Within r²SCAN+U, K3CeSb2O6 (No. 164) is found to have a heat of formation of -2.23 eV/atom. Al5WCo4 (P4/mmm) was studied in WC (remark: doubtful: it includes the strain energy of another functional's geometry), where its heat of formation equals -0.44 eV/atom. Within r²SCAN+rVV10, C15H9Br3N2O2 (No. 1) is found to have a heat of formation of -0.09 eV/atom. CsNaTlCl6 (No. 8) was studied in r²SCAN+rVV10, where its heat of formation equals -1.40 eV/atom. Ti8Si2C3N (No. 8) was studied in r2SCAN meta-GGA, where its heat of formation equals -1.06 eV/atom. pyrochlore Lu2Mn2O7 was studied in r²SCAN+U, where its heat of formation equals -2.89 eV/atom. Within SevenNet-l3i5 (machine-learned potential), CaBiO2I (No. 63) is found to have a heat of formation of -1.86 eV/atom. Ga3SiCN3 (No. 6) was studied in r²SCAN+rVV10, where its heat of formation equals -0.65 eV/atom. ZrPt2In (No. 225) was studied in mBEEF, where its heat of formation equals -0.92 eV/atom. α-diboron trioxide was studied in r2SCAN meta-GGA, where its heat of formation equals -2.54 eV/atom. Measurements on it find a formation enthalpy of -2.64 eV/atom (B2O3-I (hexagonal)). ZrTa2O7 (Cm) was studied in r2SCAN meta-GGA, where its heat of formation equals -3.25 eV/atom. Within r2SCAN meta-GGA, CaNiGa2 (Cmcm) is found to have a heat of formation of -0.53 eV/atom.